When Bi3ScO6 (R-3) is calculated with DFT (r2SCAN), the bulk modulus K is 74 GPa.
As measured, RbCaF3 (Pm-3m) has a bulk modulus of 50.33 GPa (cubic perovskite, 298 K, adiabatic, from single-crystal elastic constants, ultrasonic pulse). We ran optB88-vdW on cubic perovskite rubidium calcium trifluoride and found that its bulk modulus K is 54 GPa.
We ran r2SCAN+rVV10 on Sr3Lu2Si3O12 (Ia-3d, #230) and found that its bulk modulus K is 134 GPa.
We ran DFT (r2SCAN) on Nb14MoSn (P4/mmm, #123) and found that its bulk modulus K is 175 GPa.
When Cu4MnCl6F (F-43m, #216) is calculated with r2SCAN+U, the bulk modulus K is 45 GPa.
When La3CuSn2 (Pnma) is calculated with DFT-PBEsol, the bulk modulus K is 47 GPa.
We ran DFT (r2SCAN) on BaSrSi (F-43m) and found that its bulk modulus K is 26 GPa.
When HfOsIrAl (F-43m, #216) is calculated with DFT-PBEsol, the bulk modulus K is 248 GPa.
When BSiPN4 (R3) is calculated with PET-MAD-S 1.6+D3(BJ) (machine-learned potential), the bulk modulus K is 212 GPa.
When LuGaB2O6 (R-3, #148) is calculated with DFT-PBEsol, the bulk modulus K is 177 GPa.
When LaMgGa4 (P6/mmm, #191) is calculated with DFT (r2SCAN), the bulk modulus K is 68 GPa.
We ran r2SCAN+U+rVV10 on GaCrF3 (P-1, #2) and found that its bulk modulus K is 14 GPa.
When Mg2Pt8Sb (P4/mmm) is calculated with DFT (r2SCAN), the bulk modulus K is 194 GPa.
We ran DFT (r2SCAN) on AlV8N9 (P63/mmc, #194) and found that its bulk modulus K is 347 GPa.
When CrHg3 (I4/mmm) is calculated with DFT-PBEsol (remark: not the ground state), the bulk modulus K is 70 GPa.
When La2Al3Ge2 (C2/m, #12) is calculated with DFT (r2SCAN), the bulk modulus K is 72 GPa.